First-principles data

Formula; Space group; Method; Result
body-centered cubic Au; -; DFT-PBEsol; "volume of the conventional unit cell 34.07 Å³; number of atoms in the cell 2"
NbZrO₄; P4̄m2, No. 115; DFT-PBEsol; volume of the conventional unit cell (Z = 1) 64.06 Å³